First-principles data

crystal  space group  case  functional  result
Pt₂SOTe₂  Cm, monoclinic  -  optPBE-vdW  cell volume per atom 20 Å3/atom
Zr3Fe5Co3Al  R3m  -  r2SCAN + spin-orbit coupling  μ_orb of Co (spins ∥ c) 0.067 Bohr magnetons; cobalt orbital moment m_orb for S ∥ a 0.075 Bohr magnetons
ScAu8Zn2  C2/m  -  r2SCAN meta-GGA  L* 85; a* 1; CIELAB b* (+ yellow, − blue) 5; colour coordinate C* (CIELAB) 5
SrYO(BO₃)  Pnma, orthorhombic  -  r2SCAN meta-GGA  centroid of the Sr-projected phonon DOS 150 cm-1; centroid of the Y-projected phonon DOS 191 cm-1; centroid of the B-projected phonon DOS 882 cm-1; centroid of the O-projected phonon DOS 449 cm-1
orthorhombic MgSiN₂  Pna2₁, orthorhombic  -  G0W0 from r2SCAN  theoretical direct bandgap E_g,dir (G0W0 with SOC) 6.75 eV; theoretical G0W0+SOC direct–fundamental gap difference 0.45 eV
Ba₆Pt₂Ag  R3, rhombohedral  -  r2SCAN meta-GGA  cell volume per atom 47 Å3/atom
Pt₄AlGe₃  Pm, monoclinic  -  r2SCAN meta-GGA  E_f -0.6 eV per atom
CsCeCoS3  Cmcm  -  r2SCAN+rVV10  cell volume per atom 27 Å3/atom
α-Al₂O₃  R3̄c, rhombohedral  Cl–Cl defect pair (Cl_O–Cl_O)  HSE06 hybrid DFT  net spin magnetic moment m_s at defect charge +2 0 Bohr magnetons; net spin magnetic moment m_s at defect charge 0 0 Bohr magnetons
Lu₂O₂Te  P3̄m1, trigonal  on the lattice of Lu2O2Se  DFT (PBEsol)  lowest optical phonon frequency at Γ (imaginary shown as negative) 111.2 cm-1
RTA (RbTiO(AsO₄))  -  -  r2SCAN+D4  E_f -2.4 eV per atom
Cs₄RuO₅  C2, monoclinic  -  r2SCAN shifted to the HSE06 gap  theoretical offset of the absorption onset above the band gap 0.08 eV; direct optical absorption onset E_onset at 10 μm⁻¹ 3.45 eV; direct-transition absorption coefficient α(589 nm) 0.00 per μm; maximum theoretical PV efficiency for a 0.5-micrometer-thick absorber (direct absorption only) 6.3 %